Simulation summary

pseudowollastonite-type barium metagermanate by r2SCAN => nearest neighbours (Ge–O) 1.72 Å, nearest neighbours (Ba–O) 2.64 Å
Dy4 Ge4 In1 Ni2 in No. 12 by r2SCAN => nearest neighbours (Ni–Ge) 2.36 Å, nearest neighbours (In–Ge) 2.85 Å, nearest neighbours (Dy–Ge) 2.90 Å